Computed values

amorphous Hf0.7Ga0.3O1.85 on SiGe3 by r2SCAN with hybrid band edges (remark: a learned potential made the glass; this method failed its lab check) => conduction band offset (Hf$_{0.7}$Ga$_{0.3}$O$_{1.85}$ relative to SiGe$_3$) 1.971 eV, valence band offset (barrier for holes) 3.18 eV
AlGaN$_2$ (0001) covered by MoNi$_4$ by r2SCAN with HSE06 band edges (remark: this method failed its lab check) => Schottky barrier height for electrons 2.12 eV, Schottky barrier height for holes 2.06 eV
Si (001) covered by Er$_3$Si$_5$, with interfacial Pt by r2SCAN with HSE06 band edges (remark: this method failed its lab check; 4f levels left out) => Schottky barrier height for electrons 0.23 eV, Schottky barrier height for holes 0.89 eV
CuZn (110) on top of β-gallia-type Ga$_2$O$_3$ (010) by r2SCAN+rVV10 with HSE06 band edges => Schottky barrier height for electrons 1.58 eV
hexagonal Zr (0001)/trigonal Tm$_2$O$_2$S (0001) by r2SCAN+rVV10 with HSE06 band edges (remark: this method failed a lab check: a barrier's change between two metals on one substrate; 4f levels left out) => Schottky barrier height for electrons 0.763 eV, Schottky barrier height for holes 3.37 eV
CdS (10$\bar{1}$0) covered by In by r2SCAN with HSE06 band edges (remark: this method failed a lab check: a barrier's change between two contacts on one III–V crystal; this method failed a lab check: a barrier's change between two nitrides or other such compounds on Si or Ge) => Schottky barrier height for electrons 0.0512 eV, Schottky barrier height for holes 2.11 eV
pyrite CoS$_2$ (100)/rhombohedral NaInS$_2$ (10$\bar{1}$4) by r2SCAN+rVV10 with HSE06 band edges (remark: this method failed a lab check: a barrier's change between two metals on one substrate) => Schottky barrier height for electrons 1.28 eV, Schottky barrier height for holes 1.53 eV
Pnma Ru4Si3(001) on F-43m ZnS(100) by r2SCAN+rVV10 with HSE06 band edges (remark: this method failed a lab check: a barrier's change between two metals on one substrate) => Schottky barrier height for electrons 2.00 eV, Schottky barrier height for holes 1.41 eV
Na on Ge(110) by r2SCAN with HSE06 band edges => Schottky barrier height for electrons 0.69 eV, Schottky barrier height for holes -0.03 eV
Si (110) covered by HfC by r2SCAN with HSE06 band edges (remark: this method failed its lab check) => Schottky barrier height for electrons 0.61 eV, Schottky barrier height for holes 0.51 eV
Ge in place of Si at the interface of TiN(001) on Si(001), 1.35×10¹⁴ per cm² by r2SCAN (remark: an idealized interface; this method failed its lab check) => electron Schottky barrier height 0.53 eV, hole Schottky barrier height 0.25 eV
hexagonal Ti$_2$GaC (10$\bar{1}$0)/tetragonal InGaSb$_2$ (100) [zincblende (110)] by r2SCAN+rVV10 with HSE06 band edges (remark: this method failed a lab check: a barrier's change between two metals on one substrate) => Schottky barrier height for electrons -0.21 eV, Schottky barrier height for holes 0.32 eV
Im-3m K(100) on P4/nmm BaZrN2(001) by r2SCAN+rVV10 with HSE06 band edges (remark: this method failed a lab check: a barrier's change between two metals on one substrate) => Schottky barrier height for electrons 0.45 eV, Schottky barrier height for holes 1.53 eV
InAlAs$_2$ (110) covered by Cd by r2SCAN with HSE06 band edges (remark: this method failed a lab check: a barrier's change between two contacts on one III–V crystal; this method failed a lab check: a barrier's change between two nitrides or other such compounds on Si or Ge) => Schottky barrier height for electrons 0.741 eV, Schottky barrier height for holes 0.619 eV
Si (001) covered by Zr$_5$Si$_3$, with interfacial In by r2SCAN with HSE06 band edges (remark: this method failed its lab check) => Schottky barrier height for electrons 0.32 eV, Schottky barrier height for holes 0.80 eV
1L WS$_2$ supported on Pt (110) by r2SCAN+rVV10 with HSE06 band edges (remark: this method failed a lab check: a barrier's change between two contacts, against spectra) => Schottky barrier height for electrons 0.994 eV, Schottky barrier height for holes 1.072 eV